Simulation summary

Compound, Space group, Theory, Result
Hf3Nb2Mo3N8, No. 6, GGA-PBEsol, unit cell volume 170.9 Å³; number of atoms in the cell 16
Ba2ZnWO6, Fm-3m, GGA-PBEsol, unit cell volume (Z = 4) 527.6 Å³
LiMn4Zn4Ge4, No. 44, r²SCAN, volume of the conventional unit cell (Z = 2) 401.7 Å³
ZnAl, No. 166, r2SCAN+D3(BJ)-ATM, "cell volume (hexagonal axes, Z = 6) 180.3 Å³; volume per atom 15.03 Å³"
Gd7Sc8RuO16, No. 6, r²SCAN, volume of the unit cell 1112 Å³; number of formula units Z 2
HfV3Si2C6, No. 156, r²SCAN, cell volume (12 atoms) 141.0 Å³; volume per atom 11.75 Å³
SnSi3, No. 8, HISS, unit cell volume 368.2 Å³; number of formula units Z 4
AuSbF6, No. 148, HSE, "unit cell volume (hexagonal axes, Z = 3) 464.5 Å³"
Cd4Se3O, P-43m, vdW-DF-cx, unit cell volume 197.2 Å³; number of atoms in the cell 8; volume per atom 24.65 Å³
BaOs2Ir2B4, P-4, r²SCAN, unit-cell volume 239.6 Å³; number of formula units Z 2; volume per atom 13.31 Å³
MnBe3, No. 25, r²SCAN, unit cell volume 216.7 Å³; number of atoms in the cell 24
YZnGa2, No. 129, GGA-PBEsol, volume of the conventional unit cell 152.0 Å³; number of formula units Z 2